compound	space group	functional	result
ScInSe₃	Cmc2₁, #36	HSE06, on the structure from r2SCAN+rVV10	HSE06 electronic dielectric constant 7.53
TlNpBr₆	R-3, #148	r2SCAN+rVV10 shifted to the HSE06 gap	refractive index in the long-wavelength limit 2.25; optical dielectric constant 5.05; real part of the complex refractive index at 589 nm 2.32; birefringence Δn at long wavelengths 0.032; optical birefringence at 589 nm 0.177; absorption threshold for vertical transitions at α = 1 μm⁻¹ 1.51 eV